At the PET-OMat-S (machine-learned potential) level, TiGeSi (Fdd2, #43) shows an enthalpy of formation of -0.5 eV/atom.

At the r2SCAN meta-GGA level, RbBiHf2O6 (Pmc2_1, #26) shows an enthalpy of formation of -2.9 eV/atom.

According to r2SCAN meta-GGA, ThU3B8 (P6/mmm) has an enthalpy of formation of -0.5 eV/atom.

At the DFT (PBEsol) level, Th3PbC (Pm-3m, #221) shows an enthalpy of formation of -0.3 eV/atom.

According to PET-OMAD-S (machine-learned potential), Cu4Br3Cl (P-43m, #215) has an enthalpy of formation of -0.3 eV/atom.

At the r²SCAN+rVV10 level, AgPO3 (silver metaphosphate) (P2_12_12_1, #19) shows an enthalpy of formation of -1.7 eV/atom.

According to r²SCAN+rVV10, MnClF (R-3m, #166) has an enthalpy of formation of -2.3 eV/atom.

At the r²SCAN+rVV10 level, Fe2Cl5 (C2/m, #12) shows an enthalpy of formation of -1.1 eV/atom.

At the r²SCAN+rVV10 level, Rb2PbHgBr6 (Fm-3m, #225) shows an enthalpy of formation of -1.2 eV/atom.

According to HSE06 hybrid DFT, CsTlHfO3 (Ama2, #40) has an enthalpy of formation of -2.2 eV/atom.

According to DFT (PBE), PbS3O6 (C2, #5) has an enthalpy of formation of -1.1 eV/atom. As measured, PbS3O6 (phase not stated) has a formation enthalpy of -283 kcal/mol (298 K).

According to r2SCAN meta-GGA, Ta3Ir3Ge2C (P6_3/mcm, #193) has an enthalpy of formation of -0.4 eV/atom.